Simulation summary

formula & symmetry & method & result \\
\hline
Sc₄B₃C₄ & Cmmm & r2SCAN & energy above hull 24 meV/atom; cohesive energy 6.60 eV/atom; states at Fermi level 0.25 per eV per atom; unenhanced Sommerfeld coefficient 6.4 mJ/(mol K²); density 3.48 g/cm³ \\
KNaPrTaO5 & P4/nmm & r2SCAN & isochoric heat capacity (50 K) 40.5 J/(mol K); isochoric heat capacity (100 K) 93.6 J/(mol K); isochoric heat capacity (200 K) 153.0 J/(mol K); isochoric heat capacity (298 K) 181.8 J/(mol K); isochoric heat capacity (600 K) 211.5 J/(mol K); isochoric heat capacity (1000 K) 219.6 J/(mol K) \\
ZrCuGeP & P4/nmm & r2SCAN & energy above hull 22 meV/atom; cohesive energy 4.97 eV/atom; states at Fermi level 0.12 per eV per atom; unenhanced Sommerfeld coefficient 1.08 mJ/(mol K²); density 6.83 g/cm³ \\
NiAlP & F-43m & PBEsol+DMFT & electronic heat capacity coefficient γ 1.314 mJ/(mol K²) \\